Calculated properties

r2SCAN+rVV10 predicts that Sc2Fe3Cu [P63/mmc] has a magnetic moment of 0.94 μ_B/atom.